Computed values

formula, space group, functional, result
CdTa₄C₂As, "P6̄m2, hexagonal", SevenNet-0 (machine-learned potential), isotropic shear modulus μ (Hill approximation) 54.12 GPa; VRH Young's modulus 147.2 GPa; C11 259.7 GPa; C12 148.3 GPa; C13 129.1 GPa; C33 250.0 GPa
ordered Hf₀.₂₅Zr₀.₇₅TaN, "I4mm, tetragonal", PET-OMat-S (machine-learned potential), isotropic shear modulus μ (Hill approximation) 100.6 GPa; VRH Young's modulus 258.9 GPa; Γ-point frequency of the computational cell's topmost phonon branch 560.4 cm-1; ΔE_mix vs. P4/nmm ZrTaN and P4/nmm HfTaN 1.010 meV per atom; polycrystalline Poisson's ratio ν (Hill average) 0.287; polycrystalline longitudinal sound velocity 5.351 km s⁻¹
Al₂Ga₂BAs₅, "R3m, rhombohedral", DFT-PBEsol, isotropic shear modulus μ (Hill approximation) 44.03 GPa; VRH Young's modulus 110.9 GPa; C11 136.0 GPa; C12 47.82 GPa; C13 39.69 GPa; C33 167.8 GPa
AlPtSr, "P6̄2m, hexagonal", PET-OMAD-S (machine-learned potential), isotropic shear modulus μ (Hill approximation) 31.75 GPa; VRH Young's modulus 83.77 GPa; C11 101.5 GPa; C12 54.91 GPa; C13 62.81 GPa; C33 144.3 GPa